Simulation summary

ordered GaSb₀.₅As₀.₅ (No. 12) by PET-OMat-S (machine-learned potential) -> cell volume V 436.7 Å³, number of atoms in the cell 16